At the r2SCAN meta-GGA level, ordered MgHf0.5Ti0.5N2 (P2/m, monoclinic) shows an elastic tensor component C46 of -28.3 GPa.
According to r2SCAN meta-GGA, Hf4RhZr (P4/mmm, tetragonal) has an elastic tensor component C11 of 203 GPa, an elastic tensor component C12 of 75.1 GPa, an elastic tensor component C13 of 96.8 GPa, an elastic tensor component C33 of 142 GPa, an elastic tensor component C44 of 64.1 GPa and an elastic tensor component C66 of 49.0 GPa.
According to r2SCAN meta-GGA, cubic perovskite CsF3Hg has an elastic tensor component C11 of 98.1 GPa, an elastic tensor component C12 of 41.3 GPa and an elastic tensor component C44 of 14.5 GPa.
According to r²SCAN+rVV10, Ba5Ga2Se8 (Cmce, orthorhombic) has an elastic tensor component C44 of 16.2 GPa, an elastic tensor component C55 of 22.8 GPa and an elastic tensor component C66 of 24.2 GPa.
According to r2SCAN meta-GGA, NiCu3 (C2/m) has an elastic tensor component C46 of 27.0 GPa.
According to r2SCAN meta-GGA, Ba2Ga2SiO7 (P21) has an elastic tensor component C11 of 141 GPa, an elastic tensor component C12 of 63.6 GPa, an elastic tensor component C13 of 62.3 GPa, an elastic tensor component C22 of 163 GPa, an elastic tensor component C23 of 73.5 GPa and an elastic tensor component C33 of 161 GPa.
At the r2SCAN meta-GGA level, Cu4Mg2Y (I4/mmm, tetragonal) shows an elastic tensor component C11 of 145 GPa, an elastic tensor component C12 of 76.0 GPa, an elastic tensor component C13 of 45.2 GPa, an elastic tensor component C33 of 129 GPa, an elastic tensor component C44 of 15.0 GPa and an elastic tensor component C66 of 37.9 GPa.
According to r2SCAN meta-GGA, La2PdPt2 (Immm, orthorhombic) has an elastic tensor component C44 of 19.0 GPa, an elastic tensor component C55 of 27.2 GPa and an elastic tensor component C66 of 35.3 GPa.